DFT results

Crystal; Symmetry; System; Theory; Remark; Result
LiLuSn; P63mc, no. 186; -; DFT (r2SCAN); -; "average Bader charge of Li 0.84 e; average Bader charge of Lu 1.48 e; average Bader charge of Sn -2.31 e"
sapphire (Al2O3); -; Ga_{Al}-Mg_{Al} pair; hybrid DFT (HSE06); -; "(+1/+2) defect level above the top of the valence band 0.18 eV; (+1/+2) defect level below the bottom of the conduction band 7.92 eV; (0/+1) defect level above the top of the valence band 0.28 eV; donor ionization energy (0/+1) 7.83 eV; acceptor ionization energy (−1/0) 0.71 eV; (−1/0) defect level below the bottom of the conduction band 7.40 eV"
Mn4CuZnGa2; R-3m, no. 166; (0001) surface plane; DFT (r2SCAN); -; vacuum work function 4.36 eV
Sr4Se3S; P4/mmm; interstitial Se, in the growth that favours it most; r2SCAN+rVV10 with HSE06 band edges; -; "E_f(q = +2, EF = E_VBM) 1.21 eV; E_f(q = -1, EF = E_VBM) 4.72 eV"
Y2O2Te; I4/mmm, no. 139; -; DFT (r2SCAN); -; "principal EFG component Vzz at the Y site 7.83 ×10²¹ V/m²; EFG asymmetry (Y) 0.00; principal EFG component Vzz at the O site 0.83 ×10²¹ V/m²; EFG asymmetry (O) 0.00; magnitude of the O quadrupole coupling constant 0.514 MHz; highest-frequency O NQR line 0.154 MHz"
Na3EuBr6; R3; -; r2SCAN+rVV10; -; "in-plane (ab) hole effective mass 3.3 m_0; c-axis hole mass mh,c 1.3 m_0"
TmNiGe3; Cmmm, no. 65; -; DFT (r2SCAN); -; "L* 79; a* 0.00; b* coordinate in CIELAB colour space 3; C*ab 3"
Tl2Ce2NpS6; C2/m; -; r2SCAN+rVV10; -; conduction-band effective mass 13.00 m_0
MgCd(NO2)4·2H2O; C2/c; -; DFT (r2SCAN); -; conduction-band effective mass 12.00 m_0
CsRb2TlCl4; I4/mmm, no. 139; -; DFT (r2SCAN); -; ΔEf -1.96 eV atom⁻¹
Sn2MnSe3S3; Cm, no. 8; +1% biaxial strain parallel to (001); hybrid DFT (HSE06); -; largest single-site spin moment (m_max) 3.736 μB
In3Ga4P6As; Imm2, no. 44; Se_{P} (site 3 of 6), 1 out of 12; DFT (r2SCAN); -; "lattice parameter along the a axis 4.031 Å; lattice parameter b 4.062 Å; lattice parameter c 39.81 Å; average bond length at the dopant site (4 nearest neighbors) 2.554 Å; lattice volume change on a per-atom basis 1.844 %"
BaCu2Si3; Cmcm, no. 63; -; DFT (r2SCAN); -; "shear modulus G 49.0 GPa; E 122 GPa; Poisson's ratio 0.25; volumetric mass density 5.08 g/cm^3; inverse volume compressibility 79.7 GPa; universal anisotropic index 0.13"
BaMnF6; R-3, no. 148; -; r2SCAN+U; -; paramagnetic Curie–Weiss temperature -0.37 K
HfNi2Pt; P4/mmm, no. 123; -; DFT (r2SCAN); -; "Drude plasma frequency 2.58 eV; root-mean-square Fermi velocity 4.48 ×10⁵ m/s; figure of merit ρ0λ 47.1 ×10⁻¹⁶ Ω m²; min. plasma freq. 2.24 eV; highest plasma frequency ωp in any direction 2.74 eV; ρλ product along the best axis 39.3 ×10⁻¹⁶ Ω m²"
AlSiO3; P-31m, no. 162; -; hybrid DFT (HSE06); -; κL along the highest-κL direction (BTE, HSE06, 300 K) 94.86 W m⁻¹ K⁻¹
NaPuMoO4(SeO4); I-4; -; r2SCAN+U; -; "energy above the ground-state hull 31 meV/atom; volumetric mass density 5.99 g/cm^3"
CuNbAl2; P4/mmm, no. 123; -; r2SCAN+rVV10; -; "in-plane ρ0 × λ (⊥ c) 17.84 10⁻¹⁶ Ω m²; ρλ along the c-axis 15.62 10⁻¹⁶ Ω m²"
Sr2AlGeO6; Fm-3m, no. 225; -; DFT (r2SCAN); the magnetic order is undecided; "highest magnetic moment on any atom 0.13 μB; saturation magnetisation μ_0M_s 0.09 T; Fermi-level spin polarization magnitude 33 %; ferromagnetic stabilization energy relative to the lowest competing magnetic order 0.0 meV per magnetic atom"
Cu on H-terminated diamond(111); -; -; DFT (r2SCAN); -; interface energy E_int 0.48 J/m²
GaN; -; Sc_{Ga}-F_{i} pair; DFT (r2SCAN); Sc_Ga–F_i can rearrange into a lower defect; metastable acceptor ionization energy (−1/0) 0.01 eV
Mg4IrPdGe2; P-6m2, no. 187; -; DFT (r2SCAN); -; "5d orbital population per Ir atom (occupied states) 8.4; Ir 5d-band center vs. EF (occupied states) -3.01 eV; 4d orbital population per Pd atom (occupied states) 9.5; Pd 4d-band center vs. EF (occupied states) -4.09 eV; 4s orbital population per Ge atom (occupied states) 1.6; Ge 4s-band center vs. EF (occupied states) -9.28 eV"
La3Ga5SiO14; P3, no. 143; electron transport; r2SCAN+SOC; -; "thermoelectric power (TEP) at 900 K with doping of 1e+18 per cubic centimetre -532 uV/K; thermoelectric power (TEP) at 900 K with doping of 1e+19 per cubic centimetre -335 uV/K; thermoelectric power (TEP) at 900 K with doping of 1e+20 per cubic centimetre -154 uV/K"
γ-FeO(OH); Cmc21, no. 36; -; r2SCAN+U+rVV10; -; "principal EFG component Vzz at the Fe site -2.23 ×10²¹ V/m²; EFG asymmetry (Fe) 0.97; principal EFG component Vzz at the H site 2.79 ×10²¹ V/m²; EFG asymmetry (H) 0.01; magnitude of the H quadrupole coupling constant 0.193 MHz; highest-frequency H NQR line 0.145 MHz"
CaSeO4; P21/c, no. 14; -; r2SCAN shifted to the HSE06 gap; -; "refractive index n at 57° from [100] (λ = 589 nm) 1.68; principal index of refraction at λ = 589 nm with vibration direction 26° from c 1.73; refractive index along the b axis at 589 nm 1.73"
La4CoCd; F-43m, no. 216; -; DFT (r2SCAN); -; "C11 58.8 GPa; C12 38.8 GPa; C44 17.8 GPa"
AgInS2; Pna21; S on In's site; r2SCAN with HSE06 band edges; further charges may be stable; "(0/+1) defect level above the top of the valence band 0.51 eV; donor ionization energy (0/+1) 1.10 eV; acceptor ionization energy (−1/0) 0.97 eV; (−1/0) defect level below the bottom of the conduction band 0.64 eV"
K3Na3CoBr8; R-3m; -; r2SCAN+U+rVV10 shifted to the HSE06 gap; -; "optical absorption edge at 1 μm⁻¹ (direct transitions only) 4.39 eV; theoretical optical absorption onset relative to Eg 0.35 eV; optical absorption edge at 10 μm⁻¹ (direct transitions only) 4.88 eV; direct absorption coefficient at 589 nm 0.00 per μm; ideal solar cell efficiency η (thickness L = 0.5 μm, direct absorption) 0.0 %"
α-BaCu4S3; -; -; hybrid DFT (HSE06); -; theoretical band gap Eg 1.68 eV
C10H8CoN2S2; C2/c, no. 15; -; r2SCAN+rVV10; -; "energy above the ground-state hull 228 meV/atom; cohesive energy 5.07 eV atom⁻¹; volumetric mass density 1.71 g/cm^3"
BiSbS; P3m1, no. 156; -; DFT (r2SCAN); -; ΔEf -0.21 eV atom⁻¹
La6CuTe5; C2/m; -; r2SCAN+rVV10; -; "C44 38.7 GPa; C55 43.4 GPa; C66 28.9 GPa; C15 -19.5 GPa; C25 19.0 GPa; C35 -0.4 GPa"